{"compound": "C12H22O2", "space_group": "P21", "method": "r2SCAN+rVV10", "ΔE_hull [meV atom⁻¹]": 105, "E_coh per atom [eV/atom]": 4.39, "volumetric mass density [g/cm3]": 1.17}